{"formula": "alpha-aluminum trifluoride", "case": "temperature: 300", "xc": "HSE", "lattice thermal conductivity in its best direction at 300 K by the Boltzmann equation in HSE06 [W/(m K)]": 19.62, "mean lattice thermal conductivity with one isotope of each element at 300 K by the Boltzmann equation in HSE06 [W/(m K)]": 17.74, "share of the heat-carrying phonons' scattering that is by four-phonon collisions at 300 K by the Boltzmann equation in HSE06 [%]": 9.1, "free path beyond which half of the heat is carried at 300 K by the Boltzmann equation in HSE06 [nm]": 9.1, "lattice thermal conductivity along a at 300 K by the Boltzmann equation in HSE06 [W/(m K)]": 16.80, "lattice thermal conductivity along b at 300 K by the Boltzmann equation in HSE06 [W/(m K)]": 16.80, "measured": "AlF3 (phase not stated): thermal conductivity 0.31 W/(m K) (cross-plane, 0.194-0.544 um film on sapphire)"}